[r2SCAN+U] CaV3O7 in Pnma, neutral O vacancy, site 4c at 0.44 0.25 0.69, O-rich: ΔM_net = 0.0 μ_B
[r2SCAN+U] TiVO3 in R-3, neutral vacant O site, oxygen-rich environment: ΔM_net = 0.0 μ_B
[r2SCAN] hexagonal GeO2, neutral vacant Ge site, germanium-rich environment: ΔM_net = 0.0 μ_B
[r2SCAN+U] FeAsO4 in P-1, neutral vacant As site, arsenic-rich environment: ΔM_net = 1 μ_B
[r2SCAN] monoclinic SrBiO3, neutral vacant O site, 4e (0.23, 0.69, 0.45), O-rich environment: ΔM_net = 0.0 μ_B
[r2SCAN+U] V2O3 in Iba2, neutral vacant vanadium site, V-rich chemical potential, lattice site 8c, frac. coords. [0.22, 0.25, 0.03]: ΔM_net = 1 μ_B